Calculated properties

Br6 Cd1 Ga2 (space group C2/c, no. 15) was studied in r2SCAN+rVV10, where its average Cd Bader charge equals 1.05 e, its average Ga Bader charge equals 0.97 e and its average Br Bader charge equals -0.50 e. Ba2Pt3O8 (space group R-3m) was studied in r2SCAN, where its average Ba Bader charge equals 1.61 e, its average Pt Bader charge equals 1.56 e and its average O Bader charge equals -0.99 e. Within r2SCAN, Fe1 Mo1 P1 (space group Pnma, no. 62) is found to have an average Mo Bader charge of 0.84 e, an average Fe Bader charge of 0.09 e and an average P Bader charge of -0.93 e. Au5 Mn1 Sb1 (space group P4/mmm, no. 123) was studied in r2SCAN, where its average Mn Bader charge equals 1.11 e, its average Au Bader charge equals -0.34 e and its average Sb Bader charge equals 0.59 e. B2 Pt3 Rh1 (space group Pm, no. 6) was studied in r2SCAN, where its average Rh Bader charge equals -0.01 e, its average Pt Bader charge equals -0.25 e and its average B Bader charge equals 0.38 e. Fe3BO6 (space group Pnma) was studied in r2SCAN+U, where its average Fe Bader charge equals 1.93 e, its average B Bader charge equals 2.42 e and its average O Bader charge equals -1.37 e. Within r2SCAN+rVV10, Ba2 In1 O1 (space group Cmcm, no. 63) is found to have an average Ba Bader charge of 1.23 e, an average In Bader charge of -0.99 e and an average O Bader charge of -1.47 e. C8H10KNO6S (space group P-1, no. 2) was studied in r2SCAN+rVV10, where its average K Bader charge equals 0.90 e, its average C Bader charge equals 0.28 e, its average O Bader charge equals -1.33 e, its average N Bader charge equals -1.36 e, its average H Bader charge equals 0.23 e and its average S Bader charge equals 3.96 e. ordered Na1.5Li0.5ThSe3 (space group C2/m, no. 12) was studied in r2SCAN+rVV10, where its average Na Bader charge equals 0.86 e, its average Li Bader charge equals 0.91 e, its average Th Bader charge equals 2.24 e and its average Se Bader charge equals -1.33 e. spinel cadmium aluminum sulfide (space group Fd-3m, no. 227) was studied in r2SCAN, where its average Cd Bader charge equals 0.94 e, its average Al Bader charge equals 2.36 e and its average S Bader charge equals -1.42 e. Within r2SCAN+rVV10, C13H14ClN (space group P21) is found to have an average C Bader charge of -0.01 e, an average H Bader charge of 0.15 e, an average N Bader charge of -1.16 e and an average Cl Bader charge of -0.76 e. Cs2 F2 Hg1 I2 (space group I4/mmm, no. 139) was studied in r2SCAN+rVV10, where its average Cs Bader charge equals 0.84 e, its average Hg Bader charge equals 0.82 e, its average I Bader charge equals -0.45 e and its average F Bader charge equals -0.81 e. Within r2SCAN, Sr3CaCu (space group Pm-3m) is found to have an average Sr Bader charge of 1.04 e, an average Ca Bader charge of -0.87 e and an average Cu Bader charge of -2.26 e. Ba3 Ir1 O6 Tl1 (space group R-3c, no. 167) was studied in r2SCAN, where its average Tl Bader charge equals 1.16 e, its average Ba Bader charge equals 1.54 e, its average Ir Bader charge equals 1.43 e and its average O Bader charge equals -1.20 e. C10H13O11Pr (space group P-1, no. 2) was studied in r2SCAN+rVV10, where its average Pr Bader charge equals 2.37 e, its average H Bader charge equals 0.42 e, its average C Bader charge equals 0.61 e and its average O Bader charge equals -1.27 e. Within r2SCAN, As3 U1 Y2 (space group I4/mmm, no. 139) is found to have an average Y Bader charge of 1.81 e, an average U Bader charge of 1.66 e and an average As Bader charge of -1.76 e.